According to r2SCAN+rVV10, TlTcO4 [P213] has a unit-cell volume (24 atoms) of 420.0 Å³.

According to RPBE, A15 Cr3Ga has a unit cell volume (Z = 2) of 99.04 Å³ and a volume per atom of 12.38 Å³.

At the GFN1-xTB (tight binding) level, SiGe3 [P3m1] shows a volume of the conventional unit cell of 94.89 Å³ and a number of formula units Z of 1.

At the DFT (PBEsol) level, Ir4PtNi2Al [R-3m] shows a conventional cell volume (hexagonal axes) of 318.7 Å³ and a number of atoms in the cell of 24.

At the r2SCAN meta-GGA level, Sc3IrSe3 [Pm-3m] shows a volume of the conventional unit cell of 155.6 Å³ and a number of formula units Z of 1.

At the HSE06 hybrid DFT level, SnPb3Se2Te2 [Fmm2] shows a unit cell volume of 1034 Å³ and a number of formula units Z of 4.

According to r2SCAN meta-GGA, CaMgF4 [C2/c] has a cell volume (Z = 4) of 293.5 Å³.

At the r2SCAN meta-GGA level, NiHg2In2 [Pn-3m] shows a volume of the unit cell (Z = 2) of 224.5 Å³.

At the r2SCAN meta-GGA level, Sc8CS3 [R-3m] shows a conventional cell volume (hexagonal axes) of 720.4 Å³ and a number of atoms in the cell of 36.

According to r2SCAN meta-GGA, TiFeCoGa [F-43m] has a conventional cell volume of 191.0 Å³ and a number of atoms in the cell of 16.

According to r2SCAN meta-GGA, Cs2SnI6 [Fm-3m] has a unit-cell volume (Z = 4) of 1660 Å³.

At the r2SCAN+U level, HgFe2OF5 [I-4m2] shows a unit cell volume of 568.1 Å³ and a number of atoms in the cell of 36.

At the r2SCAN meta-GGA level, PtRhNiAl3 [P4mm] shows a unit-cell volume of 78.81 Å³ and a number of atoms in the cell of 6.

According to DFT (PBEsol), HfSi [Cmcm] has a cell volume (8 atoms) of 133.0 Å³.

At the HSE06 hybrid DFT level, chalcopyrite AgInSe2 [I-42d] shows a unit cell volume of 452.2 Å³ and a number of atoms in the cell of 16.

At the r2SCAN meta-GGA level, UNpNiOs [F-43m] shows a unit-cell volume of 258.1 Å³ and a number of atoms in the cell of 16.

At the optB88-vdW level, B2 MgLa shows a unit cell volume (2 atoms) of 61.44 Å³.

At the r2SCAN meta-GGA level, CaAgCuCl4 [P42/mnm] shows a unit cell volume of 667.8 Å³ and a number of formula units Z of 4.

According to r2SCAN meta-GGA, CsCuF5 [Immm] has a unit cell volume of 226.8 Å³ and a number of formula units Z of 2.

At the TPSS level, BiSb [Fm-3m] shows a cell volume (8 atoms) of 257.6 Å³ and a volume per atom of 32.20 Å³.

According to DFT-LDA, Bi2O2Se [I4/mmm] has a unit cell volume of 178.2 Å³ and a number of atoms in the cell of 10.

At the BEEF-vdW level, Ta8Ru3Cd [P4/mmm] shows a cell volume V of 209.7 Å³, a number of atoms in the cell of 12 and a volume per atom of 17.48 Å³.

According to HSE06 hybrid DFT, MgScPdCu [F-43m] has a unit cell volume of 269.3 Å³ and a number of atoms in the cell of 16.

At the MACE-MPA-0 (machine-learned potential) level, Zn5STe4 [R3m] shows a cell volume V (hexagonal axes, 30 atoms) of 839.1 Å³ and a volume per atom of 27.97 Å³.

At the HSE06 hybrid DFT level, CdSb2 [P43212] shows a unit-cell volume of 863.5 Å³, a number of atoms in the cell of 24 and a volume per atom of 35.98 Å³.

According to MACE-MPA-0 (machine-learned potential), Li2Al2SeS3 [Pm] has a unit cell volume of 169.2 Å³ and a number of formula units Z of 1.

At the r2SCAN+D4 level, Al [P4132] shows a volume of the conventional unit cell of 324.4 Å³ and a number of atoms in the cell of 20.

At the DFT (PBE) level, K4Sb3 [Cmcm] shows a unit-cell volume of 1159 Å³ and a number of formula units Z of 4.

According to EAM (force field), TaAl3 [Cmmm] (remark: doubtful: it relaxed to a cell whose proportions differ from the given one's by over 8%) has a cell volume of 138.1 Å³, a number of formula units Z of 2 and a volume per atom of 17.26 Å³.

At the PET-OMAD-S (machine-learned potential) level, ZrAl3 [R-3m] shows a volume of the unit cell (hexagonal axes) of 202.5 Å³, a number of atoms in the cell of 12 and a volume per atom of 16.88 Å³.

According to DFT (PBEsol), B2 ScSb has a unit cell volume (Z = 1) of 45.68 Å³.

At the MACE-MPA-0 (machine-learned potential) level, Zn4ZrP2As2 [P4/mmm] shows a unit cell volume (Z = 1) of 182.2 Å³.